Formula & Method & Result \\
\hline
SiC$_{2}$N$_{4}$(110) grown on Bi$_{2}$O$_{2}$Se(101) & r2SCAN+rVV10 & shortest film–substrate distance 2.55 Å \\
Ca(110) grown on AgGaTe$_{2}$(101) & r2SCAN+rVV10 & shortest film–substrate distance 2.79 Å; potential step due to the interface dipole -1.35 eV \\
PrCd(111) grown on TiO$_{2}$(101) [P4$_{2}$/mnm] & r2SCAN+rVV10 & shortest film–substrate distance 2.30 Å; potential step due to the interface dipole -2.10 eV \\
P41212 SiO2(001) on Ia-3 Lu2O3(100) & r2SCAN+rVV10 & shortest film–substrate distance 1.57 Å \\
PdHg(111) grown on CaO(100) & r2SCAN+rVV10 & shortest film–substrate distance 2.30 Å; potential step due to the interface dipole 1.76 eV \\
Fddd RuAl2(001) on Pn-3m SiC2N4(111) & r2SCAN+rVV10 & shortest film–substrate distance 2.02 Å \\
Fm-3m HfB12(110) on Fd-3m Y2Ti2O7(110) & r2SCAN+rVV10 & shortest film–substrate distance 1.44 Å; potential step due to the interface dipole 0.834 eV \\
CuMnAs(001) grown on HfSe$_{3}$(101) & r2SCAN+rVV10 & shortest film–substrate distance 2.38 Å; potential step due to the interface dipole -0.75 eV \\
CuAl$_{2}$(110) grown on BaAgSb(0001) & r2SCAN+rVV10 & shortest film–substrate distance 2.90 Å; potential step due to the interface dipole 3.13 eV \\
hexagonal NbN(10$\bar{1}$0) grown on MgNb$_{2}$O$_{6}$(100), lattice match 2 & r2SCAN+rVV10 & shortest film–substrate distance 2.09 Å; potential step due to the interface dipole 0.612 eV \\
Pm-3m YB6(111) on Pnma GeS(100) & r2SCAN+rVV10 & shortest film–substrate distance 2.14 Å; potential step due to the interface dipole 0.06 eV \\
ZrS$_{2}$(0001) grown on Si(111) & r2SCAN+rVV10 & shortest film–substrate distance 2.20 Å \\
Bi(01$\bar{1}$2) grown on AlGaN$_{2}$(100) [wurtzite (11-20)] & r2SCAN+rVV10 & shortest film–substrate distance 2.83 Å; potential step due to the interface dipole -0.555 eV \\
Nb$_{5}$Se$_{4}$(110) grown on Sb$_{2}$TeSe$_{2}$(0001) & r2SCAN+rVV10 & shortest film–substrate distance 3.04 Å; potential step due to the interface dipole -0.376 eV \\
AuSn(0001) grown on AlSb(111)B & r2SCAN+rVV10 & shortest film–substrate distance 2.50 Å \\
Nb$_{5}$N$_{6}$(0001) grown on OsAs$_{2}$(010) & r2SCAN+rVV10 & shortest film–substrate distance 2.57 Å; potential step due to the interface dipole -1.47 eV \\
Bi(0001) grown on TlBiTe$_{2}$(0001) & r2SCAN+rVV10 & shortest film–substrate distance 3.37 Å; potential step due to the interface dipole 0.40 eV \\
Fm-3m CoSi2(110) on F-43m ZnS(110) & r2SCAN+rVV10 & shortest film–substrate distance 2.24 Å; potential step due to the interface dipole 0.523 eV \\
ZnGa$_{2}$O$_{4}$(100) grown on SiSe$_{2}$(010) & r2SCAN+rVV10 & shortest film–substrate distance 1.66 Å \\
Rh(110) grown on trigonal Si$_{3}$N$_{4}$(10$\bar{1}$0) & r2SCAN+rVV10 & shortest film–substrate distance 2.06 Å; potential step due to the interface dipole -1.39 eV \\
TaB(010) grown on Bi$_{2}$Te$_{2}$S(0001) & r2SCAN+rVV10 & shortest film–substrate distance 2.73 Å \\
P-3m1 Sb2Te(0001) on R-3m CdCN2(01-12) & r2SCAN+rVV10 & shortest film–substrate distance 3.17 Å; potential step due to the interface dipole -0.21 eV \\
ScB$_{12}$(100) grown on BiGaO$_{3}$(001) & r2SCAN+rVV10 & shortest film–substrate distance 1.41 Å; potential step due to the interface dipole -0.334 eV \\
Fm-3m Al(111) on F-43m GaSb(111)B, fit 4 & r2SCAN+rVV10 & shortest film–substrate distance 2.47 Å; potential step due to the interface dipole -0.495 eV \\
MoP(10$\bar{1}$1) grown on AlGaN$_{2}$(010) [wurtzite (10-10)], lattice match 2 & r2SCAN+rVV10 & shortest film–substrate distance 1.81 Å; potential step due to the interface dipole 0.123 eV \\
BaAg$_{5}$(11$\bar{2}$1) grown on YScO$_{3}$(110) & r2SCAN+rVV10 & shortest film–substrate distance 2.40 Å; potential step due to the interface dipole 1.10 eV \\
AgLaOS(001) grown on InGaSb$_{2}$(001) [zincblende (100)] & r2SCAN+rVV10 & shortest film–substrate distance 2.49 Å \\
CoB(110) grown on Ba$_{2}$In$_{2}$O$_{5}$(100) & r2SCAN+rVV10 & shortest film–substrate distance 1.34 Å; potential step due to the interface dipole 1.77 eV \\
NiAs(10$\bar{1}$0) grown on AgAlS$_{2}$(101) & r2SCAN+rVV10 & shortest film–substrate distance 2.27 Å; potential step due to the interface dipole -0.26 eV \\
Si$_{2}$CN$_{4}$(100) grown on cubic C(110) & r2SCAN+rVV10 & shortest film–substrate distance 1.38 Å \\
SiO$_{2}$(100) [P4$_{1}$2$_{1}$2] grown on PbS(100) & r2SCAN+rVV10 & shortest film–substrate distance 2.09 Å \\
δ-NbN(100) grown on MnS(100) & r2SCAN+rVV10 & shortest film–substrate distance 2.11 Å; potential step due to the interface dipole -0.871 eV \\